DFT results

According to BEEF-vdW, AgNaIn2Te4 in #25 has a unit cell volume of 304.1 Å³ and a number of formula units Z of 1.
According to DFT-HSE06, Mg2CdO3 in #9 has a conventional cell volume of 315.5 Å³ and a number of atoms in the cell of 24.
According to DFT-r2SCAN, Ti6O in Cmmm has a cell volume of 209.1 Å³ and a number of formula units Z of 2.
According to DFT-PBEsol, CaZrO2F2 in R3m has a unit cell volume (hexagonal axes) of 219.2 Å³ and a number of formula units Z of 3.
At the PET-OMat-S+D3(BJ) (machine-learned potential) level, CaReH9 in #194 shows a cell volume V of 175.3 Å³ and a number of atoms in the cell of 22.
According to SCAN, Ca2GaSi in Amm2 has a unit-cell volume (Z = 2) of 198.3 Å³.
According to r2SCAN+rVV10, HfRu2Se6 in #12 has a unit cell volume of 398.7 Å³, a number of formula units Z of 2 and a volume per atom of 22.15 Å³.
According to SevenNet-0 (machine-learned potential), Na2AcLuSe4 in #10 has a volume of the unit cell of 225.3 Å³ and a number of atoms in the cell of 8.
According to AM05, ScZr3Ge2 in P-4m2 has a unit cell volume (6 atoms) of 116.7 Å³.
According to DFT-PBEsol, GaN in #136 has a unit cell volume (8 atoms) of 95.26 Å³.
At the SevenNet-0+D3(BJ) (machine-learned potential) level, HfTiN2O in #107 shows a cell volume V (10 atoms) of 156.3 Å³.
At the DFT-PBE level, ordered Sn0.25Si0.25Ge0.5 in #42 shows a unit cell volume of 333.1 Å³ and a number of atoms in the cell of 16.
According to rev-vdW-DF2, GaNH2 in #156 has a cell volume (Z = 1) of 41.68 Å³.
According to DFT (LDA), InScAl2O6 in #8 has a unit-cell volume (20 atoms) of 208.3 Å³.
According to PBE+D3(BJ), TaWS4 in C2/m has a unit cell volume of 434.0 Å³, a number of atoms in the cell of 24 and a volume per atom of 18.08 Å³.
At the DFT-r2SCAN level, CoRhAs in #62 shows a conventional cell volume of 166.9 Å³ and a number of atoms in the cell of 12.
At the r2SCAN+rVV10 level, Cu2ScTe3 in #12 shows a unit cell volume (Z = 4) of 590.6 Å³.
At the vdW-DF-cx level, rock salt NbC shows a unit-cell volume of 89.10 Å³ and a number of atoms in the cell of 8.
At the r2SCAN+rVV10 level, spinel Na2WO4 shows a volume of the conventional unit cell (56 atoms) of 737.5 Å³.
According to DFT-r2SCAN, Ni5Ge3 in #65 has a unit cell volume (Z = 2) of 187.8 Å³.
According to HSE06+D3, Hg3AsBr3 in P-3m1 has a unit cell volume of 407.5 Å³ and a number of formula units Z of 2.
According to PET-OMAD-S (machine-learned potential), InAl3P3As in #25 has a unit cell volume of 177.5 Å³ and a number of atoms in the cell of 8.
According to DFT-r2SCAN, Li3Ir in #225 has a cell volume (16 atoms) of 208.0 Å³ and a volume per atom of 13.00 Å³.
At the DFT-r2SCAN level, Zn3Se2Te in #156 shows a unit cell volume (Z = 2) of 296.0 Å³.